Computed values

- Rb2PtSe2 (space group Immm): r²SCAN+rVV10 shear modulus 17.5 GPa, Young's modulus 44.9 GPa, Poisson ratio 0.29, density 6.06 g/cm³, hydrostatic bulk modulus 33.0 GPa, universal anisotropy index 1.8
- Ca2Ni3GaAs4 (space group P-4m2): r²SCAN plasma frequency 3.16 eV, rms Fermi velocity 3.80 ×10⁵ m/s, resistivity times mean free path 20.7 ×10⁻¹⁶ Ω m², lowest plasma frequency 2.00 eV, highest plasma frequency 3.60 eV, resistivity times mean free path along best axis 16.5 ×10⁻¹⁶ Ω m²
- Sc3Rh5B2 (space group P4/mbm): r²SCAN shear modulus 92.5 GPa, Young's modulus 239 GPa, Poisson ratio 0.29, density 8.08 g/cm³, hydrostatic bulk modulus 189 GPa, universal anisotropy index 0.03
- ordered Ga0.25Al0.75Sb (space group P-43m), H_i: HSE06 transition level above valence band (+1/-1) 0.68 eV, transition level below conduction band (+1/-1) 0.44 eV
- Ba2Ir3AuSn4 (space group P-4m2): r²SCAN volume 24.1 Å³/atom
- lead diselenite (space group P21/c): r²SCAN field gradient Vzz (Pb) -10.1 ×10²¹ V/m², field gradient's asymmetry (Pb) 0.45
- Li2NiCoF6 (space group R3): r²SCAN+U quadrupole coupling size (Co) 94.6 MHz, highest NQR line (Co) 20.3 MHz
- YMoO3 (space group Pnma): r²SCAN bulk modulus 191 GPa
- SrFePuO6 (space group P-31c): r²SCAN+U effective density of valence states at 300 K 5.1e+20 per cm³, distance to the next valence band of its spin 0.00 eV, distance to the valence top of the other spin 0.31 eV
- La6YAg2 (space group C2/m): r²SCAN elastic constant (C44) 15.5 GPa, elastic constant (C55) 14.6 GPa, elastic constant (C66) 20.2 GPa, elastic constant (C15) -1.8 GPa, elastic constant (C25) 1.2 GPa, elastic constant (C35) 2.3 GPa
- Rb2NpSe3 (space group C2/m): r²SCAN+rVV10 sizes of spin moments (with spin-orbit coupling, Np) 2.91 μB
- NiPt3B2 (space group Pm): r²SCAN interband ε2 (0.5 eV) 24, interband ε2 (0.75 eV) 19, interband ε2 (1 eV) 19, interband ε2 (1.25 eV) 19, interband ε2 (1.5 eV) 18, interband ε2 (2 eV) 14
- ZrNi3As2 (space group C2/m): r²SCAN resistivity times mean free path along worst axis 27.4 ×10⁻¹⁶ Ω m²
- silicon monoselenide (space group Cmc21): r²SCAN with spin–orbit coupling (remark: The undoped crystal's own electrons and holes change the coefficient by 10 μV/K or more up to 10¹⁸ per cm³ at 600 K and up to 10¹⁹ at 900 K, and the second set's often at heavier doping and lower temperature too. Those values, of which some even have their sign reversed, hang on the gap, and on giving electrons and holes the same relaxation time. r2SCAN usually makes a gap too narrow. HSE06 gives these bands a gap of 1.01 eV) undoped Seebeck coefficient with scattering by density of states (300 K) -864 μV/K, undoped Seebeck coefficient with scattering by density of states (600 K) -406 μV/K, undoped Seebeck coefficient with scattering by density of states (900 K) -266 μV/K
- K2CaGeCl6 (space group R3): r²SCAN+rVV10 energy above hull 56 meV/atom, cohesive energy 3.63 eV/atom, density 2.39 g/cm³
- titanium monotelluride (space group P-6m2): r²SCAN density of states within about 0.2 eV of the Fermi level 0.302 states/eV per atom, mean Fermi velocity 2.029 10⁵ m/s, shear modulus (Hill average) 62.70 GPa, Young's modulus (Hill average) 153.9 GPa, elastic constant C11 139.9 GPa, elastic constant C12 51.91 GPa
- MnPt2Al8 (space group Immm): r²SCAN calculated band gap with spin-orbit coupling 0.00 eV
- Zr2ZnGa3 (space group R-3m): r²SCAN colour CIELAB (L*) 78, colour CIELAB (a*) 0.00, colour CIELAB (b*) 2, colour CIELAB (C*) 2
- RbI3 (space group Pnma), at 300 K: r²SCAN+rVV10 lattice thermal conductivity 0.27 W/(m K), isotopically pure lattice thermal conductivity 0.27 W/(m K), lattice thermal conductivity in 100 nm grains 0.25 W/(m K), lattice thermal diffusivity 0.28 mm²/s, isochoric heat capacity 0.96 MJ/(m³ K), heat capacity weighted anharmonic linewidth percent of frequency 6.4
- ZnCdHg4S2Se4 (space group Cm), ε_biax = +3% in the (100) plane: r²SCAN lattice constant a 7.101 Å, lattice constant b 13.14 Å, lattice constant c 7.139 Å, density 6.783 g/cm³, mean distance to the nearest neighbour 2.537 Å, shortest distance from S to its first shell of neighbours 2.347 Å
- Mg2Pt3As (space group R-3m): r²SCAN calculated band gap with spin-orbit coupling 0.00 eV
- CsH3P2O6 (space group P-1): r²SCAN mean on site force constant (Cs) 25 N/m, mean on site force constant (H) 152 N/m, mean on site force constant (P) 932 N/m, mean on site force constant (O) 380 N/m
- Y4Pt3Ag (space group Pm): r²SCAN states at the Fermi level per eV per atom of its element (Y 4d) 0.78, states at the Fermi level per eV per atom of its element (Pt 5d) 0.12, states at the Fermi level per eV per atom of its element (Ag 4d) 0.038
- AgTlTe (space group P4/nmm): B1WC calculated smallest direct gap 1.658 eV